Calculated properties

ZrN (P63/mmc) was studied in DFT (PBE), where its conventional cell volume (4 atoms) equals 48.54 Å³ and its volume per atom equals 12.14 Å³.

tin ditelluride (SnTe2) (P6_3mc, #186) was studied in DFT (LDA), where its cell volume equals 176.1 Å³, its number of atoms in the cell equals 6 and its volume per atom equals 29.34 Å³.